Calculated properties

Formula & Symmetry & Case & Functional & Remark & Formation energy [eV] \\
\hline
germanium diselenide & Fdd2 & neutral Se-site vacancy (V$_\text{Se}$), Wyckoff position 16b (0.09, 0.23, 0.09), in the Se-rich limit & r²SCAN+rVV10 & - & 1.3 \\
As$_{2}$BiSeY$_{4}$ & P2/m & neutral As-site vacancy (V$_\text{As}$) (site 1 of 2), 32-site supercell, all Δμ = 0 relative to the elemental phases & PET-OMat-S (machine-learned potential) & - & 3.8 \\
Ca3Pt2Ge3 & P21/m & neutral Ca vacancy (9-fold site), 32-atom cell, from the pure elements & mBEEF & doubtful: it includes the strain energy of another functional's geometry & 2.6 \\
As$_{2}$CdCuLa & P3m1 & neutral antisite Cd on the Cu sublattice (Cd$_\text{Cu}$), 45-site supercell, all Δμ = 0 relative to the elemental phases & PBEsol & doubtful & 0.0 \\
AlIr$_{4}$La$_{2}$Sn$_{3}$ & P$\bar{4}$m2 & neutral H at an interstitial site (H$_\text{i}$), 30-site supercell, all Δμ = 0 relative to the elemental phases & r2SCAN & - & -0.3 \\
wurtzite-stannite Cu$_{2}$MnS$_{4}$Si & - & neutral Mn-site vacancy (V$_\text{Mn}$), 32-site supercell, all Δμ = 0 relative to the elemental phases & r2SCAN & - & 2.6 \\
CBTS & P3$_{1}$21 & neutral Cu-site vacancy (V$_\text{Cu}$), Cu-rich regime & r2SCAN & - & 0.6 \\
GeMn$_{2}$Ni & P4/mmm & neutral antisite Mn on the Ni sublattice (Mn$_\text{Ni}$), 32-site supercell, all Δμ = 0 relative to the elemental phases & r²SCAN+rVV10 & - & 0.8 \\
AgHfZr$_{4}$ & P4/mmm & neutral Hf-site vacancy (V$_\text{Hf}$), 24-site supercell, all Δμ = 0 relative to the elemental phases & TM & doubtful: it includes the strain energy of another functional's geometry & 2.6 \\
S$_{8}$V$_{7}$ & P$\bar{1}$ & neutral S-site vacancy (v$_\text{S}$), Wyckoff 2i, x = 0.17, y = 0.55, z = 0.24, sulfur-rich growth & r2SCAN & - & 4.1 \\
ordered Ir$_{3}$In$_{0.5}$Al$_{0.5}$ & P4/mmm & neutral In-site vacancy (V$_\text{In}$), 32-site supercell, all Δμ = 0 relative to the elemental phases & PET-OMat-S (machine-learned potential) & - & 2.0 \\
VNi3Se4 & P-43m & neutral Se vacancy, 32-atom cell, from the pure elements & OFR2 & doubtful: it includes the strain energy of another functional's geometry & 3.2 \\
B$_{3}$O$_{9}$RbZn$_{4}$ & P2/c & neutral Zn-site vacancy (V$_\text{Zn}$), 4g (0.49, 0.15, 0.12), zinc-rich growth & r2SCAN & - & 6.1 \\
C$_{8}$H$_{8}$CdN$_{6}$S$_{2}$ & P2$_{1}$/c & neutral H-site vacancy (V$_\text{H}$), Wyckoff position 4e at (0.28, 0.02, 0.84), H-rich limit & r²SCAN+rVV10 & - & 2.5 \\
Ag$_{5}$Cs$_{10}$MnTa$_{4}$Te$_{20}$ & Fdd2 & neutral Ag-site vacancy (V$_\text{Ag}$), Ag-rich regime & r²SCAN+rVV10 & - & 0.9 \\
Ir$_{3}$La$_{8}$SeTe$_{4}$ & R$\bar{3}$m & neutral antisite La on the Ir sublattice (La$_\text{Ir}$), 32-site supercell, all Δμ = 0 relative to the elemental phases & r²SCAN+rVV10+SOC & doubtful: it includes the strain energy of another functional's geometry & 3.6 \\